First-principles data

SiS2, sheet, two layers, turned 180°, S over a deeper S
functional: PBEsol+D3(BJ)
binding energy of the two layers: 0.505 J/m²

MgSnSi2O6, sheet, two layers, parallel, Sn over Mg
functional: HSE06+D3
binding energy of the two layers: 0.321 J/m²